Computed values

Ti3NbSn2C2 in P3m1
functional: r2SCAN
plasma frequency: 4.25 eV
rms Fermi velocity: 4.60 ×10⁵ m/s
resistivity times mean free path: 14.6 ×10⁻¹⁶ Ω m²
lowest plasma frequency: 2.70 eV
highest plasma frequency: 4.85 eV
resistivity times mean free path along best axis: 11.3 ×10⁻¹⁶ Ω m²

Sr4AuSb2 in R-3m
functional: r2SCAN+rVV10
plasma frequency: 2.34 eV
rms Fermi velocity: 4.22 ×10⁵ m/s
resistivity times mean free path: 38.9 ×10⁻¹⁶ Ω m²
lowest plasma frequency: 2.27 eV
highest plasma frequency: 2.48 eV
resistivity times mean free path along best axis: 36.6 ×10⁻¹⁶ Ω m²

GdRuIrSi2 in I-4m2
functional: r2SCAN
plasma frequency: 4.35 eV
rms Fermi velocity: 6.21 ×10⁵ m/s
resistivity times mean free path: 16.8 ×10⁻¹⁶ Ω m²
lowest plasma frequency: 3.74 eV
highest plasma frequency: 5.37 eV
resistivity times mean free path along best axis: 11.2 ×10⁻¹⁶ Ω m²

Sc5S2 in C2/c
functional: r2SCAN
plasma frequency: 1.69 eV
rms Fermi velocity: 1.62 ×10⁵ m/s
resistivity times mean free path: 30.5 ×10⁻¹⁶ Ω m²
lowest plasma frequency: 1.28 eV
highest plasma frequency: 2.25 eV
resistivity times mean free path along best axis: 17.9 ×10⁻¹⁶ Ω m²

LaNi2GeP in I4mm
functional: r2SCAN
plasma frequency: 4.51 eV
rms Fermi velocity: 5.16 ×10⁵ m/s
resistivity times mean free path: 13.2 ×10⁻¹⁶ Ω m²
lowest plasma frequency: 3.93 eV
highest plasma frequency: 5.50 eV
resistivity times mean free path along best axis: 10.3 ×10⁻¹⁶ Ω m²

ScPd2Al4 in Pnma
functional: r2SCAN
plasma frequency: 4.27 eV
rms Fermi velocity: 5.41 ×10⁵ m/s
resistivity times mean free path: 15.2 ×10⁻¹⁶ Ω m²
lowest plasma frequency: 2.24 eV
highest plasma frequency: 6.12 eV
resistivity times mean free path along best axis: 7.74 ×10⁻¹⁶ Ω m²

Ti2Pd9Ge in P4/mmm
functional: r2SCAN
plasma frequency: 1.90 eV
rms Fermi velocity: 3.39 ×10⁵ m/s
resistivity times mean free path: 50.8 ×10⁻¹⁶ Ω m²
lowest plasma frequency: 1.44 eV
highest plasma frequency: 2.09 eV
resistivity times mean free path along best axis: 43.0 ×10⁻¹⁶ Ω m²

TbRh3C in Pm-3m
functional: r2SCAN
plasma frequency: 2.20 eV
rms Fermi velocity: 5.11 ×10⁵ m/s
resistivity times mean free path: 61.8 ×10⁻¹⁶ Ω m²

Pt3AuSn6 in R-3m
functional: r2SCAN
plasma frequency: 4.86 eV
rms Fermi velocity: 8.25 ×10⁵ m/s
resistivity times mean free path: 18.4 ×10⁻¹⁶ Ω m²
lowest plasma frequency: 3.39 eV
highest plasma frequency: 5.45 eV
resistivity times mean free path along best axis: 14.8 ×10⁻¹⁶ Ω m²

Er5Pt2Bi in I4/mcm
functional: r2SCAN
plasma frequency: 1.89 eV
rms Fermi velocity: 2.22 ×10⁵ m/s
resistivity times mean free path: 33.2 ×10⁻¹⁶ Ω m²
lowest plasma frequency: 1.81 eV
highest plasma frequency: 2.04 eV
resistivity times mean free path along best axis: 30.4 ×10⁻¹⁶ Ω m²

V6NiSb in Pm-3
functional: r2SCAN
plasma frequency: 2.94 eV
rms Fermi velocity: 2.42 ×10⁵ m/s
resistivity times mean free path: 14.6 ×10⁻¹⁶ Ω m²
spin polarisation of current: -33 %

La3NiZn in C2/m
functional: r2SCAN
plasma frequency: 2.04 eV
rms Fermi velocity: 2.32 ×10⁵ m/s
resistivity times mean free path: 29.6 ×10⁻¹⁶ Ω m²
lowest plasma frequency: 1.81 eV
highest plasma frequency: 2.28 eV
resistivity times mean free path along best axis: 25.0 ×10⁻¹⁶ Ω m²